First-principles data

HSE06 + spin-orbit coupling gives p-type carriers in tetragonal MoGe2 a max. power factor/τ (T = 300 K) of 0.24 ×10¹⁰ W/(m K² s), a max. power factor/τ (T = 600 K) of 2.5 ×10¹⁰ W/(m K² s) and a max. power factor/τ (T = 900 K) of 6.8 ×10¹⁰ W/(m K² s).
HSE06 + spin-orbit coupling predicts that holes in LuBi2O4Cl (P4/mmm) has a max. power factor/τ (T = 600 K) of 32 ×10¹⁰ W/(m K² s) and a max. power factor/τ (T = 900 K) of 50 ×10¹⁰ W/(m K² s).
r2SCAN + spin-orbit coupling predicts that holes in TlC6OF5 (P-1) (remark: The holes are so heavy that they may hop rather than move in bands, which the calculation assumes) has a max. power factor/τ (T = 300 K) of 3.8 ×10¹⁰ W/(m K² s), a max. power factor/τ (T = 600 K) of 3.8 ×10¹⁰ W/(m K² s) and a max. power factor/τ (T = 900 K) of 3.5 ×10¹⁰ W/(m K² s).
HSE06 + spin-orbit coupling predicts that n-type conduction in orthorhombic Cu2HgSiS4 (Pmn2_1, No. 31) has a max. power factor/τ (T = 300 K) of 2.0 ×10¹⁰ W/(m K² s), a max. power factor/τ (T = 600 K) of 6.7 ×10¹⁰ W/(m K² s) and a max. power factor/τ (T = 900 K) of 19 ×10¹⁰ W/(m K² s).
r2SCAN + spin-orbit coupling predicts that electrons in Ag2GeTe3 (Cc) (remark: The undoped crystal's own electrons and holes change the coefficient by 10 μV/K or more up to 10¹⁸ per cm³ at 300 K, up to 10¹⁹ at 600 K and up to 10²⁰ at 900 K, and the second set's often at heavier doping and lower temperature too. Those values hang on the gap, and on giving electrons and holes the same relaxation time. r2SCAN usually makes a gap too narrow. HSE06 gives these bands a gap of 0.27 eV) has a maximum power factor divided by relaxation time at 300 K with a Seebeck coefficient magnitude of at least 100 μV/K of 3.8 ×10¹⁰ W/(m K² s).
HSE06 + spin-orbit coupling gives electrons in KHgF3 (Pm-3m) a max. power factor/τ (T = 300 K) of 2.6 ×10¹⁰ W/(m K² s), a max. power factor/τ (T = 600 K) of 7.3 ×10¹⁰ W/(m K² s) and a max. power factor/τ (T = 900 K) of 13 ×10¹⁰ W/(m K² s).
r2SCAN + spin-orbit coupling predicts that holes in DyH3 (P-3c1) (remark: The undoped crystal's own electrons and holes change the coefficient by 10 μV/K or more up to 10¹⁹ per cm³ at 300 K, up to 10¹⁹ at 600 K and up to 10²⁰ at 900 K, and the second set's often at heavier doping and lower temperature too. Those values hang on the gap, and on giving electrons and holes the same relaxation time. r2SCAN can close a real gap. In the DFT code and without spin-orbit coupling, HSE06 gives these bands a gap of 0.22 eV) has a maximum power factor divided by relaxation time at 600 K with a Seebeck coefficient magnitude of at least 100 μV/K of 5.3 ×10¹⁰ W/(m K² s) and a maximum power factor divided by relaxation time at 900 K with a Seebeck coefficient magnitude of at least 100 μV/K of 11 ×10¹⁰ W/(m K² s).
r2SCAN + spin-orbit coupling gives n-type conduction in monoclinic Ag2SiS3 (P2_1/c, No. 14) a maximum power factor divided by relaxation time at 900 K with a Seebeck coefficient magnitude of at least 100 μV/K of 10 ×10¹⁰ W/(m K² s).
r2SCAN + spin-orbit coupling predicts that n-type conduction in rhombohedral CdInSbTe (R3m, No. 160) (remark: The undoped crystal's own electrons and holes change the coefficient by 10 μV/K or more up to 10¹⁸ per cm³ at 900 K, and the second set's often at heavier doping and lower temperature too. Those values hang on the gap, and on giving electrons and holes the same relaxation time. r2SCAN usually makes a gap too narrow. HSE06 gives these bands a gap of 0.55 eV) has a max. power factor/τ (T = 300 K) of 0.71 ×10¹⁰ W/(m K² s), a max. power factor/τ (T = 600 K) of 2.8 ×10¹⁰ W/(m K² s) and a max. power factor/τ (T = 900 K) of 9.4 ×10¹⁰ W/(m K² s).
r2SCAN + spin-orbit coupling gives holes in CuH10C10P2O2I (C2) a max. power factor/τ (T = 300 K) of 9.7 ×10¹⁰ W/(m K² s), a max. power factor/τ (T = 600 K) of 12 ×10¹⁰ W/(m K² s) and a max. power factor/τ (T = 900 K) of 12 ×10¹⁰ W/(m K² s).
r2SCAN + spin-orbit coupling gives p-type carriers in monoclinic TiSnO4 (Cm, No. 8) a max. power factor/τ (T = 300 K) of 5.2 ×10¹⁰ W/(m K² s), a max. power factor/τ (T = 600 K) of 14 ×10¹⁰ W/(m K² s) and a max. power factor/τ (T = 900 K) of 22 ×10¹⁰ W/(m K² s).
r2SCAN + spin-orbit coupling predicts that n-type conduction in orthorhombic CuSi2P3 (Imm2, No. 44) (remark: The undoped crystal's own electrons and holes change the coefficient by 10 μV/K or more up to 10²⁰ per cm³ at 300 K, up to 10²⁰ at 600 K and up to 10²⁰ at 900 K, and the second set's often at heavier doping and lower temperature too. Those values hang on the overlap, and on giving electrons and holes the same relaxation time. r2SCAN can close a real gap. HSE06 gives these bands a gap of 0.27 eV) has a maximum power factor divided by relaxation time at 600 K with a Seebeck coefficient magnitude of at least 100 μV/K of 34 ×10¹⁰ W/(m K² s).